r2SCAN meta-GGA run on Zr2CdIn (Cmmm, No. 65) finished: nearest neighbours (Zr–Cd) = 3.12 Å, nearest neighbours (Zr–In) = 3.12 Å
r2SCAN meta-GGA run on YAl4N5 (R3m, No. 160) finished: magnetic moment = 0.00 μB/atom
r2SCAN meta-GGA run on Cu2BS3 (Cc, No. 9), T/K = 300 finished: frequency below which heat is carried (50%) = 52 cm-1, frequency below which heat is carried (90%) = 81 cm-1
r²SCAN+rVV10 run on RbTlWS4 (P21/m) finished: electrons per atom (filled shells, Rb 4p) = 6.0, band centre from the valence band top (filled shells, Rb 4p) = -9.65 eV, electrons per atom (filled shells, Tl 6s) = 1.9, band centre from the valence band top (filled shells, Tl 6s) = -3.63 eV, electrons per atom (filled shells, Tl 6p) = 0.8, electrons per atom (filled shells, W 5d) = 4.6
HSE06 + spin-orbit coupling run on BaIn2F8 (C2/m), electrons finished: Seebeck coefficient at 600 K (doping 1e+18 per cm³) = -489 μV/K, Seebeck coefficient at 600 K (doping 1e+19 per cm³) = -294 μV/K, Seebeck coefficient at 600 K (doping 1e+20 per cm³) = -121 μV/K
HSE06 hybrid DFT run on CuMn2F9 (P-3m1, No. 164) finished: calculated band gap = 0.00 eV
r2SCAN meta-GGA run on Sc6SiTe5 (C2/m, No. 12) finished: elastic constant (C11) = 106 GPa, elastic constant (C12) = 32.7 GPa, elastic constant (C13) = 40.3 GPa, elastic constant (C22) = 105 GPa, elastic constant (C23) = 41.4 GPa, elastic constant (C33) = 98.9 GPa
r2SCAN meta-GGA run on UCo2Ni2Sn (Imm2, No. 44), (100)-plane biaxial strain: +3.6%, cell clamped out of plane (remark: doubtful) finished: spin polarisation near the Fermi level = -61.02 %, largest spin moment on one atom = 2.083 μB
r2SCAN meta-GGA run on Lu6Ge4O17 (P2/c) finished: rms displacement at 298 K (O, a) = 0.091 Å, rms displacement at 298 K (O, b) = 0.088 Å, rms displacement at 298 K (O, c) = 0.091 Å
r²SCAN + spin-orbit coupling run on BiGeTe3 (C2/m) (remark: The undoped crystal's own electrons and holes change the coefficient by 10 μV/K or more up to 10²⁰ per cm³ at 300 K, up to 10²¹ at 600 K and up to 10²¹ at 900 K, and the second set's often at heavier doping and lower temperature too. Those values, of which some even have their sign reversed, hang on the overlap, and on giving electrons and holes the same relaxation time. r2SCAN can close a real gap. HSE06 gives these bands no gap) finished: undoped conductivity over relaxation time (third, 600 K) = 12 ×10¹⁸ per Ω m s
r2SCAN meta-GGA run on Sc4PdPt2 (R-3m, No. 166) finished: elastic constant (C11) = 174 GPa, elastic constant (C12) = 91.4 GPa, elastic constant (C13) = 88.8 GPa, elastic constant (C33) = 167 GPa, elastic constant (C44) = 53.3 GPa, elastic constant (C14) = 9.0 GPa
r²SCAN+rVV10 run on PrYbSe3 (Cmcm) finished: states at the Fermi level = 0.30 per eV per atom
r2SCAN meta-GGA run on delafossite silver aluminate (R-3m, No. 166), (10-10) slab, film thickness 5.0 Å finished: mean distance to the nearest neighbour = 1.836 Å, distance between the film's outermost nuclei = 5.364 Å, shortest distance between two atoms = 1.654 Å
r2SCAN meta-GGA run on Ac2CuAlO6 (P4/mmm, No. 123) finished: Neel temperature = 425 K, mean field temperature = 816 K, Curie Weiss temperature = -666 K
BEEF-vdW run on CaRh2GeP (I4mm), on the lattice of BaRh2GeP finished: density of states within about 0.2 eV of the Fermi level = 0.388 states/eV per atom
r2SCAN meta-GGA run on L12 TiIr3 (Pm-3m) finished: magnetic moment = 0.00 μB/atom
r²SCAN with HSE06 band edges run on SrSi6N8 (Imm2, No. 44), carbon-on-nitrogen substitution (C_N), Wyckoff position 4d (0, 0.32, 0.14), growth conditions most favorable for the defect finished: formation energy with Fermi level in mid gap = 1.44 eV
r2SCAN meta-GGA run on monoclinic ZrO2 (P21/c), Al on Zr's site next to N on O's site (remark: Al_Zr–N_O(+4) has rearranged away from the named sites) finished: metastable transition level above valence band (+5/+4) = -0.30 eV
r2SCAN meta-GGA run on Hf3AuC2 (P63/mmc, No. 194) finished: interband ε2 (3 eV) = 12, interband ε2 (5 eV) = 8.1
r2SCAN meta-GGA run on KCaBiF6 (P-6, No. 174) finished: electrons per atom (filled shells, K 3p) = 6.0, band centre from the valence band top (filled shells, K 3p) = -10.15 eV, electrons per atom (filled shells, Bi 6s) = 1.9, band centre from the valence band top (filled shells, Bi 6s) = -6.89 eV, electrons per atom (filled shells, Bi 6p) = 1.0, band centre from the valence band top (filled shells, Bi 6p) = -3.66 eV
r²SCAN+rVV10 run on SrBi2Ta2O9 (strontium bismuth tantalate) (Cmc21, No. 36) finished: energy above hull = 120 meV/atom, cohesive energy = 6.06 eV/atom, density = 7.35 g/cm³, formation energy with spin-orbit coupling = -2.482 eV/atom [observed: density 8.785 g/cm³ (orthorhombic layered perovskite, theoretical density from lattice constants)]
r2SCAN meta-GGA run on Ir2B3 (C2/m, No. 12) finished: elastic constant (C46) = -27.4 GPa
r²SCAN+rVV10 run on La2SiAt2 (P-3m1) finished: energy above hull = 7 meV/atom, density = 6.20 g/cm³, formation energy with spin-orbit coupling = -1.154 eV/atom
r²SCAN+rVV10 run on Na2PtTe2 (Cmc21, No. 36) finished: electron density of states mass = 2.0 m_e, effective density of conduction states at 300 K = 7.3e+19 per cm³, distance to the next conduction band = 0.23 eV, hole mass = 0.93 m_e, hole density of states mass = 1.1 m_e, effective density of valence states at 300 K = 2.9e+19 per cm³